DFT results

crystal & space group & theory & remark & result \\
\hline
Na$_{2}$SiP$_{2}$ & Ibam & r2SCAN & - & theoretical density 2.077 g/cm^3; mean NN distance 2.510 Å; cell parameter a 6.357 Å; length of lattice vector b 11.43 Å; cell length c 5.986 Å; average distance from the Na site to its 10 nearest neighbors 3.210 Å \\
PaGaMn$_{2}$O$_{6}$ & R3 & r2SCAN & - & theoretical density 6.97 g/cm^3; energy relative to the most stable decomposition products 115 meV atom⁻¹; cohesive energy per atom 5.82 eV/atom \\
CuNb8Si2S16F6 & R3m & vdW-DF3-opt2 & - & theoretical density 3.96 g/cm^3; energy relative to the most stable decomposition products 34 meV atom⁻¹; Fermi-level density of states 0.38 per eV per atom \\
Al$_{3}$Pt$_{2}$Ta & P4/mmm & r2SCAN & - & theoretical density 11.96 g/cm^3; mean NN distance 2.696 Å; cell parameter a 2.882 Å; cell length c 10.89 Å; average distance from the Pt site to its 8 nearest neighbors 2.664 Å \\
V$_{4}$GeAsN$_{2}$ & P$\bar{6}$m2 & r2SCAN & - & theoretical density 6.62 g/cm^3 \\
MoZr$_{2}$O$_{7}$ & P2$_{1}$/c & r2SCAN & - & theoretical density 5.41 g/cm^3; energy relative to the most stable decomposition products 69 meV atom⁻¹; cohesive energy per atom 6.70 eV/atom \\
amorphous Co$_{79}$B$_{14}$P$_{7}$ & - & r2SCAN & a learned potential made the glass & density (d) 8.261 g/cm^3; mean coordination number (MCN) 12.135; avg. bond length 2.420 Å; formation energy per atom -0.012 eV/atom \\
Zr$_{4}$ON$_{3}$ & Cmmm & r2SCAN & - & theoretical density 7.25 g/cm^3; energy relative to the most stable decomposition products 78 meV atom⁻¹; cohesive energy per atom 7.11 eV/atom; Fermi-level density of states 0.34 per eV per atom \\
AlZnTa & Amm2 & r2SCAN & - & theoretical density 10.12 g/cm^3; energy relative to the most stable decomposition products 16 meV atom⁻¹; cohesive energy per atom 4.66 eV/atom; Fermi-level density of states 0.18 per eV per atom \\
Co$_{4}$FeSi & C2/m & PBEsol & - & theoretical density 8.378 g/cm^3; mean NN distance 2.343 Å; cell parameter a 8.776 Å; length of lattice vector b 2.784 Å; cell length c 5.455 Å; lattice parameter β (conventional cell) 108.1 degrees \\
HgFeZr$_{2}$ & P4/mmm & PBEsol & - & theoretical density 9.998 g/cm^3; mean NN distance 2.804 Å; cell parameter a 3.169 Å; cell length c 7.258 Å; average distance from the Fe site to its 8 nearest neighbors 2.717 Å \\
HfBiH & P-6m2 & optB86b-vdW & - & theoretical density 12.78 g/cm^3; energy relative to the most stable decomposition products 30 meV atom⁻¹ \\
Ga2MoO6 & Pbcn & r2SCAN & - & theoretical density 5.84 g/cm^3; energy relative to the most stable decomposition products 104 meV atom⁻¹; cohesive energy per atom 5.13 eV/atom \\
RuMn$_{8}$Mo$_{3}$ & P3m1 & r2SCAN & - & theoretical density 8.68 g/cm^3 \\
TiHfMnLaO$_{6}$ & P2/c & r2SCAN & - & theoretical density 7.00 g/cm^3; energy relative to the most stable decomposition products 101 meV atom⁻¹; cohesive energy per atom 6.76 eV/atom \\
amorphous Sb25Te75 & - & r²SCAN+rVV10 & a learned potential made the glass & density (d) 5.909 g/cm^3; E-modulus 20.890 GPa; mean coordination number (MCN) 2.567; avg. bond length 2.900 Å; formation energy per atom 0.041 eV/atom \\
SnCrSrAs$_{2}$ & Cmcm & r2SCAN & - & theoretical density 5.34 g/cm^3; energy relative to the most stable decomposition products 111 meV atom⁻¹; cohesive energy per atom 3.44 eV/atom; Fermi-level density of states 0.40 per eV per atom \\
η-Cu$_{2}$Ti$_{4}$O & - & r2SCAN & - & theoretical density 6.02 g/cm^3; energy relative to the most stable decomposition products -38 meV atom⁻¹; cohesive energy per atom 5.15 eV/atom; Fermi-level density of states 0.56 per eV per atom \\
Cu$_{2}$YLaAs$_{4}$ & P4mm & r2SCAN & - & theoretical density 6.87 g/cm^3 \\
SnCu$_{2}$SeS$_{2}$ & Cmc2$_{1}$ & r2SCAN & - & theoretical density 5.12 g/cm^3; energy relative to the most stable decomposition products 31 meV atom⁻¹; cohesive energy per atom 3.62 eV/atom \\
amorphous Ge$_{37}$S$_{63}$ & - & a learned potential & - & mass per unit volume 2.830 g/cm^3; atomic number density ρ$_{0}$ 36.206 atoms/nm³; average CN 2.710 \\
copper(III) oxide & R$\bar{3}$c & r2SCAN & - & theoretical density 6.20 g/cm^3; cohesive energy per atom 3.82 eV/atom \\
TaHfO$_{4}$ & C2/m & r2SCAN & - & theoretical density 8.511 g/cm^3; mean NN distance 1.977 Å; cell parameter a 12.93 Å; length of lattice vector b 3.986 Å; cell length c 6.751 Å; lattice parameter β (conventional cell) 108.2 degrees \\
Mo$_{3}$Ge$_{2}$ & P$\bar{1}$ & r2SCAN & - & theoretical density 9.25 g/cm^3; energy relative to the most stable decomposition products 78 meV atom⁻¹; cohesive energy per atom 5.00 eV/atom; Fermi-level density of states 0.44 per eV per atom \\
CdZr2O2 & I4/mmm & r2SCAN & - & theoretical density 6.77 g/cm^3; energy relative to the most stable decomposition products 150 meV atom⁻¹; cohesive energy per atom 5.81 eV/atom; Fermi-level density of states 0.25 per eV per atom \\
C$_{8}$H$_{8}$CuF$_{6}$N$_{4}$Sb & P$\bar{1}$ & r²SCAN+rVV10 & - & theoretical density 2.45 g/cm^3 \\
Co$_{3}$Mo$_{2}$Si Laves phase & - & r²SCAN+rVV10 & - & theoretical density 9.35 g/cm^3; energy relative to the most stable decomposition products 27 meV atom⁻¹; cohesive energy per atom 5.50 eV/atom; Fermi-level density of states 1.02 per eV per atom \\
InSbS4 & P2/m & vdW-DF3-opt2 & - & theoretical density 4.46 g/cm^3; energy relative to the most stable decomposition products 95 meV atom⁻¹ \\
antiperovskite AlY$_{3}$C & - & r2SCAN & - & theoretical density 4.35 g/cm^3; energy relative to the most stable decomposition products -92 meV atom⁻¹; cohesive energy per atom 5.25 eV/atom; Fermi-level density of states 0.09 per eV per atom \\
Zr$_{3}$SnCGe$_{3}$ & P3m1 & r2SCAN & - & theoretical density 6.181 g/cm^3; mean NN distance 2.472 Å; cell parameter a 3.292 Å; cell length c 17.81 Å; mean radius of the first coordination shell around the zirconium site 2.776 Å \\
CoNi2Cu2 & P4/nmm & r2SCAN & - & theoretical density 9.26 g/cm^3; energy relative to the most stable decomposition products 19 meV atom⁻¹; cohesive energy per atom 4.35 eV/atom; Fermi-level density of states 0.66 per eV per atom \\
CuBiTe$_{2}$ & P3m1 & r2SCAN & - & theoretical density 7.39 g/cm^3; energy relative to the most stable decomposition products 39 meV atom⁻¹; cohesive energy per atom 2.84 eV/atom \\